Calculated properties

According to r²SCAN+rVV10, C10H10Cl4I2N2O2U (C2/m, no. 12) has a mean Cl Bader volume of 31.7 Å^3. At the r²SCAN with spin–orbit coupling level, BiMgInCl6 (P-31c) shows a valence-band spin-splitting energy of 0.00 meV, a linear-in-k valence-band spin-splitting parameter of 0.00 eV Å, a spin-orbit-induced spin splitting in the conduction band of 0.00 meV and a linear spin-splitting coefficient of the conduction band of 0.00 eV Å. According to optB88-vdW, P substituting for O (site 2 of 2) in SrZrO3 (Pnma) (4.17% P) has a M_tot per cell of 1 Bohr magnetons and a largest local magnetic moment (spin contribution) of 0.663 Bohr magnetons. According to r²SCAN+U, Sr3Ni2O6 (R-3c, no. 167) has a nearest-neighbour Ni–O distance of 1.90 Å and a nearest-neighbour Sr–O distance of 2.52 Å. At the r²SCAN+rVV10 and r²SCAN level, Sr3Se2S (P-3m1, no. 164) shows a strongest infrared line wavenumber of 183 cm-1, an absolute infrared intensity of the most intense band of 544 km/mol, a total integrated IR intensity of 1490 km/mol and a highest polar LO phonon frequency of 265 cm-1. At the r²SCAN with spin–orbit coupling level, CrNi2B4 (Immm, no. 71) shows a μ_orb of Cr (spins ∥ c) of -0.019 Bohr magnetons. At the r2SCAN level, Y8CTe4S3 (R-3m, no. 166) shows a bare Drude plasma energy of 2.25 eV, an unscreened plasma energy (minimum over polarisation directions) of 1.51 eV, an energy of the lowest plasmon mode of 16.57 eV, a solar absorptivity of the opaque material of 58 %, a luminous transmittance of a 10 nm thick film of 47 % and a spectral extent of optical hyperbolicity of 0.00 eV. At the r²SCAN+rVV10 level, K2CdGeBr6 (R3, no. 146) shows an average electron effective mass of 0.38 m_0. At the r²SCAN shifted to the HSE06 gap level, lithium indium tungstate (LiInW2O8) (C2/c, no. 15) shows a photon energy at which the direct absorption coefficient reaches 1 μm⁻¹ of 4.77 eV, a calculated E_onset − E_g of 0.15 eV, a photon energy at which the direct absorption coefficient reaches 10 μm⁻¹ of 5.12 eV, a direct absorption coefficient at 589 nm of 0.00 per μm and an ideal solar cell efficiency for a 0.5 μm thick absorber with direct absorption only of 0.0 %. At the r²SCAN+rVV10 level, MgO (001) with a Pt (111) overlayer shows an interfacial spacing d of 2.54 Å. At the r2SCAN level, ordered InTe0.5S0.5 (Pmn21, no. 31) (remark: doubtful: it relaxed to a cell whose proportions differ from the given one's by over 8%) shows a longitudinal wave velocity of the polycrystalline aggregate of 2.780 km s⁻¹, a v_t (polycrystal) of 1.675 km s⁻¹ and a Debye characteristic temperature from elastic data of 177.4 K. At the r2SCAN level, La2Al3Si (Pmm2, no. 25) shows a minimum anti-site pair energy of -0.04 eV. At the r²SCAN+rVV10 level, TlBiGeS4 (P21/c, no. 14) shows an electric field gradient (EFG) V_zz at germanium nuclei of 2.91 ×10²¹ V/m², a quadrupole asymmetry parameter for germanium of 0.71, a magnitude of the Ge quadrupole coupling constant of 13.8 MHz and a highest Ge NQR frequency of 2.20 MHz. At the r2SCAN level, Ba2SrIr3O12 (Cm, no. 8) shows a nearest-neighbour Ir–O distance of 1.78 Å, a nearest-neighbour Ba–O distance of 2.56 Å and a nearest-neighbour Sr–O distance of 2.59 Å. According to r2SCAN, Mn2Pd8Te (C2/m, no. 12) has a per-atom electron population of the occupied Te(5p) states of 3.9 and an occupied Te 5p band center relative to the Fermi level of -5.27 eV. According to r2SCAN, KCd4P3 (R-3m, no. 166) has a modulus of rigidity (G) of 25.3 GPa, a Young's modulus of elasticity of 63.8 GPa, a Poisson coefficient of 0.26, a calculated density of 4.92 g cm⁻³, an incompressibility K of 42.0 GPa and an A_U of 0.39. At the r²SCAN+rVV10 level, monolayer GeSe on Ta2Se shows an unrelaxed separation energy per unit area of 0.370 J m⁻², a height of the monolayer above the substrate surface of 3.263 Å, a contact work function of 3.780 eV and a vacuum level change (sheet-covered minus bare surface) of 0.176 eV. According to r2SCAN, Y2PtZn (P21/m, no. 11) has a stiffness matrix element C11 of 114 GPa, a stiffness matrix element C12 of 74.0 GPa, a stiffness matrix element C13 of 68.7 GPa, a stiffness matrix element C22 of 122 GPa, a stiffness matrix element C23 of 68.4 GPa and a stiffness matrix element C33 of 89.0 GPa. According to r²SCAN+rVV10, KAgPaSe3 (Cmcm) has a maximum local spin magnetic moment μ_spin within a sphere of 1.00 Bohr magnetons. At the r2SCAN level, Pd2TeSe2 (P21/m, no. 11) shows an electronic density of states N(E_F) with SO coupling of 0.47 per eV per atom. According to r2SCAN, Fe2NiPt (Pmmm, no. 47) has a modulus of the Fe atomic spin moment with SO coupling of 3.10 Bohr magnetons, a modulus of the Ni atomic spin moment with SO coupling of 0.83 Bohr magnetons, a modulus of the Pt atomic spin moment with SO coupling of 0.35 Bohr magnetons and a total spin magnetic moment with spin-orbit coupling of 7.10 μB per formula unit. According to PBEsol, CdSnSSe (R-3m, no. 166) has a Hill shear modulus of 25.19 GPa, a VRH-averaged elastic modulus E of 67.13 GPa, an elastic constant C11 of 102.4 GPa, an elastic constant C12 of 51.56 GPa, an elastic constant C13 of 52.11 GPa and an elastic constant C33 of 87.10 GPa. According to r²SCAN+rVV10, Pb6Se5S (C2/m, no. 12) has a barycentre of the filled part of the S 3p band referenced to the valence band edge E_v of -2.70 eV. At the r²SCAN+U+rVV10 shifted to the HSE06 gap level, Na5CrBr8 (Cmmm, no. 65) shows a refractive index in the long-wavelength limit of 1.77, an electronic part of the relative permittivity (ε_el) of 3.13, an index of refraction at 589 nm of 1.82, a birefringence in the long-wavelength limit of 0.010, an optical anisotropy Δn (589 nm) of 0.013 and a V_d of 17.